Simulation summary

the Zr-Zn-Al compound Zr<sub>2</sub>Zn<sub>3</sub>Al [Pmm2, orthorhombic] was studied in SG4, where its cell volume (Z = 1) equals 101.7 Å³. the tin silicide SnSi<sub>3</sub> [P3m1, trigonal] was studied in LDA, where its cell volume equals 90.24 Å³, its number of formula units Z equals 1 and its volume per atom equals 22.56 Å³. the Al-La-Zn-In compound AlLaZnIn<sub>2</sub> [I4mm, tetragonal] was studied in AM05, where its cell volume (10 atoms) equals 226.0 Å³. Sb<sub>2</sub>TaMoO<sub>8</sub> [I-4, tetragonal] was studied in SevenNet-l3i5 (machine-learned potential), where its cell volume (Z = 2) equals 315.4 Å³ and its volume per atom equals 13.14 Å³. Within r2SCAN+rVV10, NiThTe [Pnma] is found to have a cell volume of 275.2 Å³ and a number of atoms in the cell of 12. Within r2SCAN, the lanthanum nitride LaN [R3m, rhombohedral] is found to have a cell volume (hexagonal axes, Z = 3) of 112.6 Å³. Ru2Co5 [R-3m] was studied in r2SCAN, where its cell volume (hexagonal axes) equals 250.0 Å³ and its number of atoms in the cell equals 21. Within SOGGA, MgCN<sub>2</sub> [R-3m, rhombohedral] is found to have a cell volume (hexagonal axes, Z = 3) of 129.3 Å³. Sn<sub>7</sub>STe<sub>6</sub> [R-3m, rhombohedral] was studied in r2SCANh, where its cell volume (hexagonal axes, Z = 3) equals 1301 Å³ and its volume per atom equals 30.98 Å³. Within rVV10, orthorhombic GeS [Pnma] is found to have a cell volume (Z = 4) of 177.8 Å³ and a volume per atom of 22.22 Å³. ZnAsP [C2, monoclinic] was studied in PET-MAD-S 1.6 (machine-learned potential), where its cell volume (12 atoms) equals 241.0 Å³. Within r2SCAN+SOC, Th2Sn [I4/mcm] is found to have a cell volume of 375.4 Å³ and a number of atoms in the cell of 12.